DFT results

Calculations on YCrTeO6 (space group No. 163) (start: r²SCAN) with spin-polarised G0W0@r2SCAN yield a r²SCAN-based G₀W₀ offset of the lowest unoccupied d level above the conduction band edge of 0.32 eV.